First-principles data

1. ScIn$_{2}$AlGa$_{2}$N$_{6}$ in No. 8: PET-OMat-S (machine-learned potential) unit cell volume (Z = 2) 321.5 Å³
2. HfTiPd2Cu2Al2 in P-4m2: MS-PBEl unit cell volume 119.0 Å³, number of formula units Z 1
3. MoTa5CN5 in P3m1: GGA-PBEsol unit cell volume (12 atoms) 127.3 Å³, volume per atom 10.61 Å³
4. Ga$_{2}$TaO$_{3}$ in No. 1: r²SCAN unit cell volume (Z = 12) 998.6 Å³